DFT results

Ti3SnB (space group Pm-3m) by r2SCAN meta-GGA => absorptive part of the interband relative permittivity at 0.5 eV 23, absorptive part of the interband relative permittivity at 0.75 eV 26, absorptive part of the interband relative permittivity at 1 eV 22, absorptive part of the interband relative permittivity at 1.25 eV 20, absorptive part of the interband relative permittivity at 1.5 eV 18, absorptive part of the interband relative permittivity at 2 eV 18
BaCaAu5Si2 (space group P4/mmm) by r2SCAN meta-GGA => absorptive part of the interband relative permittivity at 3 eV 13, absorptive part of the interband relative permittivity at 5 eV 5.0
RbCd2F6 (space group P-31m) by r2SCAN meta-GGA => absorptive part of the interband relative permittivity at 3 eV 0.01, absorptive part of the interband relative permittivity at 5 eV 0.04
HfS (space group P63/mmc) by r2SCAN meta-GGA => absorptive part of the interband relative permittivity at 0.5 eV 39, absorptive part of the interband relative permittivity at 0.75 eV 36, absorptive part of the interband relative permittivity at 1 eV 32, absorptive part of the interband relative permittivity at 1.25 eV 27, absorptive part of the interband relative permittivity at 1.5 eV 23, absorptive part of the interband relative permittivity at 2 eV 19
Ti3MoC3 (space group Cmcm) by r2SCAN meta-GGA => absorptive part of the interband relative permittivity at 0.5 eV 59, absorptive part of the interband relative permittivity at 0.75 eV 44, absorptive part of the interband relative permittivity at 1 eV 31, absorptive part of the interband relative permittivity at 1.25 eV 29, absorptive part of the interband relative permittivity at 1.5 eV 23, absorptive part of the interband relative permittivity at 2 eV 19
Sc5MgP6 (space group C2/m) by r2SCAN meta-GGA => absorptive part of the interband relative permittivity at 0.5 eV 9.4, absorptive part of the interband relative permittivity at 0.75 eV 22, absorptive part of the interband relative permittivity at 1 eV 5.2, absorptive part of the interband relative permittivity at 1.25 eV 12, absorptive part of the interband relative permittivity at 1.5 eV 14, absorptive part of the interband relative permittivity at 2 eV 11
Sc4SnGeC (space group Cmcm) by r2SCAN meta-GGA => absorptive part of the interband relative permittivity at 0.5 eV 21, absorptive part of the interband relative permittivity at 0.75 eV 25, absorptive part of the interband relative permittivity at 1 eV 18, absorptive part of the interband relative permittivity at 1.25 eV 15, absorptive part of the interband relative permittivity at 1.5 eV 17, absorptive part of the interband relative permittivity at 2 eV 20
LaNiAl6 (space group P4/mmm) by r2SCAN meta-GGA => absorptive part of the interband relative permittivity at 0.5 eV 44, absorptive part of the interband relative permittivity at 0.75 eV 42, absorptive part of the interband relative permittivity at 1 eV 34, absorptive part of the interband relative permittivity at 1.25 eV 30, absorptive part of the interband relative permittivity at 1.5 eV 28, absorptive part of the interband relative permittivity at 2 eV 24
Pd5Ag2Au5 (space group C2/m) by r2SCAN meta-GGA => absorptive part of the interband relative permittivity at 3 eV 11, absorptive part of the interband relative permittivity at 5 eV 4.9
Mg2Pd3Au4 (space group C2/m) by r2SCAN meta-GGA => absorptive part of the interband relative permittivity at 3 eV 9.5, absorptive part of the interband relative permittivity at 5 eV 5.1
MgAg (space group Pnma) by r2SCAN meta-GGA => absorptive part of the interband relative permittivity at 0.5 eV 59, absorptive part of the interband relative permittivity at 0.75 eV 87, absorptive part of the interband relative permittivity at 1 eV 42, absorptive part of the interband relative permittivity at 1.25 eV 20, absorptive part of the interband relative permittivity at 1.5 eV 12, absorptive part of the interband relative permittivity at 2 eV 6.8
Ra2EuTeO6 (space group Fm-3m) by r2SCAN meta-GGA => absorptive part of the interband relative permittivity at 0.5 eV 9.2, absorptive part of the interband relative permittivity at 0.75 eV 6.7, absorptive part of the interband relative permittivity at 1 eV 2.7, absorptive part of the interband relative permittivity at 1.25 eV 0.38, absorptive part of the interband relative permittivity at 1.5 eV 0.03, absorptive part of the interband relative permittivity at 2 eV 0.00
MgAu7 (space group I4/mmm) by r2SCAN meta-GGA => absorptive part of the interband relative permittivity at 3 eV 9.1, absorptive part of the interband relative permittivity at 5 eV 4.4
CaAuSb (space group P63mc) by r2SCAN meta-GGA => absorptive part of the interband relative permittivity at 3 eV 16, absorptive part of the interband relative permittivity at 5 eV 5.7
Pd5InSi (space group P4/mmm) by r2SCAN meta-GGA => absorptive part of the interband relative permittivity at 0.5 eV 23, absorptive part of the interband relative permittivity at 0.75 eV 27, absorptive part of the interband relative permittivity at 1 eV 43, absorptive part of the interband relative permittivity at 1.25 eV 23, absorptive part of the interband relative permittivity at 1.5 eV 22, absorptive part of the interband relative permittivity at 2 eV 26
C15 ZrFe2 (space group Fd-3m) by r2SCAN meta-GGA => absorptive part of the interband relative permittivity at 3 eV 15, absorptive part of the interband relative permittivity at 5 eV 11